Simulation summary

ordered Hg0.5Cd0.5S [P3m1, #156] was studied in r2SCAN+rVV10, where its shear modulus equals 14.5 GPa, its Young's modulus equals 40.3 GPa, its Poisson ratio equals 0.39, its density equals 6.18 g/cm³, its hydrostatic bulk modulus equals 62.2 GPa and its universal anisotropy index equals 0.26. Within r2SCAN+U+rVV10, WTeBr9 [P21/m] is found to have a shear modulus of 6.2 GPa, a Young's modulus of 15.8 GPa, a Poisson ratio of 0.28, a density of 4.82 g/cm³, a hydrostatic bulk modulus of 11.9 GPa and a universal anisotropy index of 1.5. BaZnGe [P63/mmc, #194] was studied in DFT-r2SCAN, where its shear modulus equals 32.4 GPa, its Young's modulus equals 78.5 GPa, its Poisson ratio equals 0.21, its density equals 5.53 g/cm³, its hydrostatic bulk modulus equals 45.0 GPa and its universal anisotropy index equals 0.14. Within DFT-r2SCAN, CeNiSi [I41md] is found to have a shear modulus of 30.4 GPa, a Young's modulus of 82.5 GPa, a Poisson ratio of 0.36, a density of 6.65 g/cm³, a hydrostatic bulk modulus of 94.5 GPa and a universal anisotropy index of 0.23. Fe6AlB6 [Cmmm, #65] was studied in DFT-r2SCAN, where its shear modulus equals 168 GPa and its Young's modulus equals 408 GPa. Within DFT-r2SCAN, NbFe2B4 [Immm, #71] is found to have a shear modulus of 196 GPa, a Young's modulus of 464 GPa, a Poisson ratio of 0.18, a density of 6.77 g/cm³, a hydrostatic bulk modulus of 242 GPa and a universal anisotropy index of 0.09. Within DFT-r2SCAN, TiVMn2As4 [P2/m, #10] is found to have a shear modulus of 57.7 GPa, a Young's modulus of 141 GPa, a Poisson ratio of 0.23, a density of 6.09 g/cm³, a hydrostatic bulk modulus of 85.9 GPa and a universal anisotropy index of 0.63. PbHfO3 [R3c, #161] was studied in DFT-r2SCAN, where its shear modulus equals 66 GPa and its Young's modulus equals 161 GPa. Within DFT-r2SCAN, VPd6Pt2 [Fmmm, #69] is found to have a shear modulus of 67.5 GPa, a Young's modulus of 183 GPa, a Poisson ratio of 0.36, a density of 13.5 g/cm³, a hydrostatic bulk modulus of 210 GPa and a universal anisotropy index of 1.2. Cu6GeNbS8 [P63mc, #186] was studied in DFT-r2SCAN, where its shear modulus equals 24.6 GPa, its Young's modulus equals 65.5 GPa, its Poisson ratio equals 0.33, its density equals 4.41 g/cm³, its hydrostatic bulk modulus equals 65.2 GPa and its universal anisotropy index equals 0.17. Cr2VO5 [Cc, #9] was studied in r2SCAN+U, where its shear modulus equals 97 GPa and its Young's modulus equals 252 GPa. Within r2SCAN+U, Ni6CrO8 [Fm-3m, #225] is found to have a shear modulus of 91 GPa and a Young's modulus of 234 GPa. perovskite SrHfS3 [Pnma] was studied in DFT-r2SCAN, where its shear modulus equals 43 GPa and its Young's modulus equals 110 GPa. Within DFT-r2SCAN, AgPS3 [C2/m, #12] is found to have a shear modulus of 8 GPa and a Young's modulus of 21 GPa. UOCl4 [I4/m, #87] was studied in r2SCAN+rVV10, where its shear modulus equals 13.1 GPa, its Young's modulus equals 32.6 GPa, its Poisson ratio equals 0.25, its density equals 4.17 g/cm³, its hydrostatic bulk modulus equals 12.0 GPa and its universal anisotropy index equals 12. Within DFT-r2SCAN, Dy2CoGa8 [P4/mmm, #123] is found to have a shear modulus of 53.8 GPa, a Young's modulus of 134 GPa, a Poisson ratio of 0.24, a density of 8.09 g/cm³, a hydrostatic bulk modulus of 87.2 GPa and a universal anisotropy index of 0.06.